Simulation summary

Crystal  Space group  Functional  Result
Lu2Cu2O7  Fd-3m  r²SCAN+U  total magnetic moment 2.00 μB/formula unit
ScCuIn<sub>2</sub>  Cmcm, no. 63  r2SCAN  net moment 0.00 μB/formula unit
CoGaSn  I4/mmm, no. 139  r2SCAN  net magnetic moment per formula unit 0.00 μB
AuOCl (gold oxychloride)  R-3, no. 148  r2SCAN  net magnetic moment 0.00 μB per formula unit